Computed values

compound, symmetry, method, spacing between the uppermost valence band and the next one of like spin [eV]
iron scandium osmium oxide Fe2ScOsO8, "Cmmm, no. 65", r2SCAN+U, 0.24